Computed values

formula & space group & method & compression modulus [GPa] \\
\hline
HfThBr8 & I-4m2, tetragonal & CAM-B3LYP+SOC & 32 \\
TiAg2Al & Fm-3m, cubic & HISS & 127 \\
Sc3Ni2Hg & P4/mmm & HSE06 & 99 \\
LaYPd4 & Cmcm & r²SCAN & 104 \\